1. NbMoBC (space group Cmcm): DFT-r2SCAN cell volume (16 atoms) 173.0 Å³